GaScNiO4 (#74) was studied in r2SCAN+U, where its cell volume (Z = 4) equals 303.0 Å³. Within MACE-MPA-0 (machine-learned potential), AlGa2B2As5 (#8) is found to have a cell volume (20 atoms) of 388.5 Å³. InNb8Na (#129) was studied in r2SCAN+rVV10, where its cell volume equals 391.6 Å³ and its number of atoms in the cell equals 20. FeMnO2 (#26) was studied in r2SCAN+U, where its conventional cell volume (8 atoms) equals 102.6 Å³. Within r²SCAN, AlPdBa (#129) is found to have a conventional cell volume (6 atoms) of 174.4 Å³. Within r²SCAN, A15 SnTa3 is found to have a volume of the conventional unit cell of 148.3 Å³ and a number of atoms in the cell of 8. Zn4SSeTe2 (#160) was studied in PET-OMAD-S (machine-learned potential), where its unit cell volume (hexagonal axes) equals 583.4 Å³, its number of formula units Z equals 3 and its volume per atom equals 24.31 Å³. Pb4SSe3 (#160) was studied in r²SCAN, where its cell volume (hexagonal axes) equals 891.4 Å³ and its number of formula units Z equals 3. Within r2SCAN+rVV10, LiCl3 (#12) is found to have a unit-cell volume (8 atoms) of 170.5 Å³ and a volume per atom of 21.31 Å³. Within r2SCAN+U, GaFeMgO4 (#91) is found to have a unit cell volume of 289.8 Å³, a number of atoms in the cell of 28 and a volume per atom of 10.35 Å³. Within LDA, CsIH6 (#166) is found to have a volume of the conventional unit cell (hexagonal axes) of 398.3 Å³, a number of atoms in the cell of 24 and a volume per atom of 16.59 Å³. Gd3H2O2Cl2 (#164) was studied in GGA-PBE, where its volume of the conventional unit cell equals 171.8 Å³ and its number of atoms in the cell equals 9. WC-type VN (P-6m2) was studied in GGA-PBEsol, where its unit cell volume equals 16.68 Å³ and its number of formula units Z equals 1. CsRbMgI4 (Cmmm) was studied in PET-MAD-S 1.6 (machine-learned potential), where its cell volume equals 1269 Å³, its number of formula units Z equals 4 and its volume per atom equals 45.33 Å³. Within r²SCAN, Ca2BaO3 (#10) is found to have a unit cell volume (78 atoms) of 1271 Å³. AgKF2 (#166) was studied in HSE06, where its conventional cell volume (hexagonal axes) equals 273.4 Å³, its number of formula units Z equals 3 and its volume per atom equals 22.78 Å³. Within GGA-PBEsol, rock-salt InAs is found to have a unit cell volume of 180.5 Å³ and a number of atoms in the cell of 8. HgAgPS4 (#82) was studied in HSE06, where its cell volume V equals 347.8 Å³ and its number of formula units Z equals 2. W3V2Ti2 (#166) was studied in LDA, where its unit-cell volume (hexagonal axes) equals 307.1 Å³ and its number of formula units Z equals 3. Ba6Au3N2 (I4/mmm) was studied in r²SCAN, where its unit cell volume equals 740.3 Å³ and its number of atoms in the cell equals 22. Mo3Mn3C (Fd-3m) was studied in r²SCAN, where its unit cell volume (Z = 16) equals 1449 Å³. Within PET-OMat-S (machine-learned potential), NiPt3 (#139) is found to have a unit cell volume (Z = 2) of 116.2 Å³. Sr2SiO4 (#139) was studied in LAK, where its cell volume (14 atoms) equals 171.6 Å³. Sn4AsI3Br2 (#12) was studied in HSE06, where its cell volume equals 744.2 Å³, its number of atoms in the cell equals 20 and its volume per atom equals 37.21 Å³. Within SevenNet-l3i5 (machine-learned potential), Zr4H7O (#215) is found to have a unit cell volume of 118.3 Å³ and a number of formula units Z of 1. Within r²SCAN, Be3Sc2SiC4 (#164) is found to have a conventional cell volume (Z = 2) of 188.4 Å³ and a volume per atom of 9.420 Å³. Within optB88-vdW, MnYSi (#129) is found to have a conventional cell volume (6 atoms) of 109.1 Å³. In2SSe2 (#8) was studied in PET-OMAD-S+D3(BJ) (machine-learned potential), where its cell volume (10 atoms) equals 258.8 Å³ and its volume per atom equals 25.88 Å³. Zn2Cu2LuP3 (#166) was studied in r²SCAN, where its conventional cell volume (hexagonal axes, 24 atoms) equals 393.6 Å³. Within r2SCAN+SOC, Al2Rh3La (#191) is found to have a volume of the conventional unit cell of 104.5 Å³ and a number of formula units Z of 1. Pd2Sb (#62) was studied in r²SCAN, where its unit cell volume (Z = 4) equals 207.8 Å³ and its volume per atom equals 17.32 Å³. Within HSE06, InAl2Y6Zn3 (#71) is found to have a cell volume V (Z = 2) of 570.8 Å³.